Simulation summary

Calculations on the MnP-type WP(101) surface [Pnma] (slab: large) with r²SCAN yield a r²SCAN adsorption energy of O of -0.99 eV.

With r²SCAN, we obtain for the Mn2FeB2(201) surface [P4/mbm] a r²SCAN adsorption energy of O of -1.226 eV.